Simulation summary

Compound	Space group	Method	Bulk modulus [GPa]
Zr4NiCu	P4/mcc	r2SCAN meta-GGA	117